DFT results

r2SCAN+rVV10 run on Cu2RuO5 in P4mm finished: E_hull = 179 meV atom⁻¹, cohesive energy E_c = 4.37 eV per atom, crystal density = 3.64 g/cm^3
PET-OMat-S (machine-learned potential) run on rhombohedral Co₃AsO₈ in R3̄m, #166 finished: polycrystalline shear modulus in the Voigt-Reuss-Hill approximation = 59.73 GPa, VRH Young's modulus = 149.7 GPa, C11 = 158.3 GPa, C12 = 66.19 GPa, C13 = 52.08 GPa, C33 = 266.9 GPa